DFT results

Si4CSn3 (space group Cm) was studied in r²SCAN, where its unit cell volume (16 atoms) equals 334.1 Å³.

Within HSE06, CuCdGaS3 (space group Cm) is found to have a volume of the unit cell of 251.8 Å³, a number of atoms in the cell of 12 and a volume per atom of 20.98 Å³.

Be2CuGaS4 (space group I-42m) was studied in PET-MAD-S 1.6+D3(BJ) (machine-learned potential), where its unit cell volume (16 atoms) equals 258.9 Å³.

Within r2SCANh, ZnAl2Te4 (space group I-4) is found to have a volume of the conventional unit cell (Z = 2) of 433.6 Å³.

Within vdW-DF, VB3 (space group R-3m) is found to have a volume of the unit cell (hexagonal axes, Z = 6) of 211.3 Å³ and a volume per atom of 8.806 Å³.

Within r²SCAN, Nb2In7C (space group R-3m) is found to have a cell volume V (hexagonal axes) of 660.0 Å³ and a number of formula units Z of 3.

Within vdW-DF-cx, Cs2ZnSn3Se8 (space group P212121) is found to have a unit cell volume of 1777 Å³ and a number of formula units Z of 4.

Within r2SCAN+SOC, Ta5Zr (space group Cmmm) is found to have a unit-cell volume of 225.3 Å³, a number of formula units Z of 2 and a volume per atom of 18.77 Å³.

Cs5As3O10 (space group P41212) was studied in r2SCAN+rVV10, where its volume of the unit cell (Z = 4) equals 1472 Å³ and its volume per atom equals 20.45 Å³.

Within r²SCAN, Nb3Se2S4 (space group P42/n) is found to have a cell volume V of 773.6 Å³, a number of formula units Z of 4 and a volume per atom of 21.49 Å³.

KBeSb (space group P63mc) was studied in PBEsol, where its volume of the conventional unit cell (6 atoms) equals 180.7 Å³ and its volume per atom equals 30.11 Å³.

LaBi4Fe5O15 (space group P1) was studied in r2SCAN+U, where its cell volume V equals 621.5 Å³, its number of formula units Z equals 2 and its volume per atom equals 12.43 Å³.

Within PBEsol, Fe13Co2Ir (space group P4/mmm) is found to have a unit cell volume (Z = 1) of 180.5 Å³.

Within r²SCAN, Sr2PdCuAs2 (space group P-6m2) is found to have a volume of the conventional unit cell (Z = 1) of 138.5 Å³.

Within r2SCAN+D3, C16 Zr2Ni (space group I4/mcm) is found to have a conventional cell volume of 215.8 Å³ and a number of formula units Z of 4.

Within PET-MAD-S 1.6 (machine-learned potential), Sr2ScTaO6 (space group P4/mmm) is found to have a cell volume of 132.7 Å³ and a number of formula units Z of 1.

D022 VNi3 (space group I4/mmm) was studied in LDA, where its volume of the conventional unit cell equals 83.43 Å³ and its number of atoms in the cell equals 8.

Within SCAN, MnSi (space group Pm-3m) is found to have a volume of the conventional unit cell of 20.98 Å³ and a number of atoms in the cell of 2.

NbTaWMo (space group Pmmm) was studied in r²SCAN, where its cell volume V equals 66.90 Å³, its number of formula units Z equals 1 and its volume per atom equals 16.73 Å³.

InAl4As3Sb2 (space group Cm) was studied in r²SCAN, where its unit cell volume equals 526.8 Å³ and its number of atoms in the cell equals 20.

MnI2 (space group C2/m) was studied in rev-vdW-DF2, where its cell volume equals 195.9 Å³ and its number of atoms in the cell equals 6.

Y2Ta4Zn3C3 (space group C2/c) was studied in r²SCAN, where its conventional cell volume (48 atoms) equals 747.4 Å³.

Within LDA, TaVSi (space group P4/nmm) is found to have a unit-cell volume (Z = 2) of 83.95 Å³.

Within r²SCAN, MoCr (space group Pm-3m) is found to have a cell volume V of 27.09 Å³, a number of formula units Z of 1 and a volume per atom of 13.54 Å³.